Within r²SCAN, gallium substituting for silicon (Ga(Si)) (4-fold site) in Sr₂MgAu₄Si₃ (P-4m2, no. 115) (1 of 12 replaced) is found to have a substitution energy of -0.3 eV. Within GGA-PBEsol, titanium substituting for cobalt (Ti(Co)) in PdCoO₂ delafossite (1 of 7 replaced) is found to have a substitution energy of -4.5 eV. Platinum substituting for nickel (Pt(Ni)) (site 1 of 2) in δ-dinickel silicide (1 of 16 replaced) was studied in GGA-PBEsol, where its substitution energy equals 0.1 eV. Iodine substituting for tellurium (I(Te)) in 1T-hafnium ditelluride (P-3m1, no. 164) (1 of 18 replaced) was studied in r2SCAN+D3(BJ), where its substitution energy equals -0.2 eV. Ag substituting for Au (next to 4 Al, 1 Au and 5 Mn) in Mn2Au3Al (P4mm) (1 in 12) was studied in GGA-PBEsol, where its substitution energy equals 0.7 eV. Vanadium substituting for molybdenum (site 2 of 2) in K₂Mo₃As₃ (P-6m2, no. 187) (1 of 12 replaced) was studied in GGA-PBEsol, where its substitution energy equals -0.1 eV. Gold substituting for zirconium (Au(Zr)) (6-fold site) in Zr₃AlC₂ MAX phase (1 of 24 replaced) was studied in PET-OMAD-S (machine-learned potential), where its substitution energy equals 6.1 eV. Nickel substituting for cobalt (Ni(Co)) in Rh₇Co (Fm-3m, no. 225) (1 of 4 replaced) was studied in r2SCAN+rVV10 (remark: not the ground state), where its substitution energy equals 0.0 eV. Within GGA-PBEsol, Sc substituting for Y (17-fold site) in Y3Ag3Ga8 (C2/m) (1 in 6) is found to have a substitution energy of 0.5 eV. Barium substituting for potassium (Ba(K)) (site 2 of 2) in K₂SrSnCl₆ (R3, no. 146) (1 of 6 replaced) was studied in GGA-PBEsol, where its substitution energy equals -0.3 eV. Within GGA-PBEsol, Ga substituting for V in wolframite-type InVO4 (P2/c) (1 in 4) is found to have a substitution energy of 6.0 eV. Within SG4, bismuth substituting for germanium (Bi(Ge)) (next to 2 Ge, 5 Hf and 4 Mo) in Hf₅Mo₅Ge₆ (P321, no. 150) (1 of 12 replaced) (remark: doubtful: it includes the strain energy of another functional's geometry) is found to have a substitution energy of 2.6 eV. Copper substituting for iron (Cu(Fe)) (site 3 of 3) in MnFe₃B₄ (Pmm2, no. 25) (1 of 12 replaced) was studied in HSE (remark: doubtful: it includes the strain energy of another functional's geometry), where its substitution energy equals 1.7 eV. Bi substituting for Te in Ga2SeTe2 (Cm) (1 in 14) was studied in SOGGA, where its substitution energy equals 1.1 eV. Within PET-OMAD-S+D3(BJ) (machine-learned potential), antimony substituting for selenium (Sb(Se)) (site 8 of 8) in ordered In₀.₆₂₅Ga₀.₃₇₅Se (Pm, no. 6) (1 of 16 replaced) is found to have a substitution energy of 1.8 eV. Within LDA, copper substituting for cadmium (Cu(Cd)) in NaCl-type cadmium selenide (1 of 16 replaced) (remark: doubtful: it includes the strain energy of another functional's geometry) is found to have a substitution energy of 1.2 eV. Within GGA-PBEsol, mercury substituting for silver (Hg(Ag)) in AgCd₂InSe₄ (I-42m, no. 121) (1 of 4 replaced) is found to have a substitution energy of 0.5 eV.